crystal & space group & system & method & remark & result \\
\hline
Tl2MoI6 & R-3 & - & HSE06 & - & theoretical gap of one spin 2.61 eV \\
tetragonal As2La2OSc2 & I4/mmm & - & r2SCAN & - & width of hyperbolic range 0.00 eV; mean interband ε2 from 800 to 2500 nm 22 \\
a-SiO2 & - & interstitial gold, mean over sites & HSE06 & this method failed its lab check; a learned potential made the glass; HSE06 spreads holes too much in silica & effective correlation energy U (charge +1) 3.84 eV; effective correlation energy U (charge 0) 1.29 eV \\
monoclinic Cd3MgSSeTe2 & Pm & - & r2SCAN & without LO-TO splitting & highest zone-center phonon frequency 303 cm⁻¹ \\